Simulation summary

| Compound | Symmetry | Case | Method | Electronic specific heat coefficient Cel/T [mJ/(mol K²)] |
|---|---|---|---|---|
| Co2Hf3Ge4 | C2/m | (010) surface, 4.0 Å film | PBEsol+DMFT | 22.734 |
| ReFe5Ni | R3m | - | PBEsol+DMFT | 96.81 |
| CrFeIr2 | P2/m | - | PBEsol+DMFT | 13.456 |
| Y3TiN4 | Cmmm | on the lattice of Y3ZrN4 | PBEsol+DMFT | 4.512 |
| PdRh3Ni4As2P2 | #38 | - | PBEsol+DMFT | 11.66 |
| MnRu2Li | #166 | pressure: 6 GPa | PBEsol+DMFT | 20.104 |
| Zr3NiO | Cmcm | +0.75% biaxial strain in the (010) plane | PBEsol+DMFT | 8.935 |
| Mg3La2Co2 | #12 | - | PBEsol+DMFT | 27.349 |
| Mn2PtAl3 | #123 | - | PBEsol+DMFT | 44.796 |
| PrFeSi | #129 | - | PBEsol+DMFT | 9.036 |
| Ba2PtPdSn4 | Amm2 | - | PBEsol+DMFT | 6.208 |
| CrIr | #65 | - | PBEsol+DMFT | 6.930 |
| Ni8Zn | #139 | - | PBEsol+DMFT | 109.89 |
| NbIr3 | Pm-3m | - | PBEsol+DMFT | 3.488 |
| RuPtGaAl | #216 | - | PBEsol+DMFT | 3.460 |
| Ir4CoAl5 | P4/mmm | (110) surface, 8.4 Å film | PBEsol+DMFT | 15.68 |
| orthorhombic perovskite SrNbO3 | - | - | PBEsol+DMFT | 5.170 |
| Na2NiO2 | #166 | - | PBEsol+DMFT | 19.150 |
| B11 TiAu | - | uniaxially strained by +1.6% along [001], zero transverse strain | PBEsol+DMFT | 2.980 |
| iron (Fe) | - | slab model of the (0001) surface, thickness t ≈ 8 Å | PBEsol+DMFT | 6.850 |
| Ti3Au4 | #139 | - | PBEsol+DMFT | 18.816 |
| Ti2Rh2Co3Ni | #69 | - | PBEsol+DMFT | 34.312 |
| Mo4CuGa | #97 | with the lattice vectors of Ta4CuGa | PBEsol+DMFT | 9.594 |
| VSn2S6 | #148 | with the lattice vectors of ZrSn2S6 | PBEsol+DMFT | 13.590 |
| Ti10ON | #2 | - | PBEsol+DMFT | 28.97 |
| NbIrCo4 | #216 | - | PBEsol+DMFT | 86.22 |
| cobalt monogermanide (CoGe) | #62 | - | PBEsol+DMFT | 5.412 |
| BaMgNi5P2 | #123 | uniaxial strain ∥ [110]: -0.5% | PBEsol+DMFT | 19.071 |
| ordered Ta0.5Nb0.5Pt2 | #65 | - | PBEsol+DMFT | 3.327 |
| ZrRuCo4 | #216 | biaxially strained by -1% in the (001) plane | PBEsol+DMFT | 71.46 |
| V4PtZn | #123 | - | PBEsol+DMFT | 19.788 |
| Ti4NO(110) surface | #109 | film 12.3 angstroms in thickness | PBEsol+DMFT | 29.070 |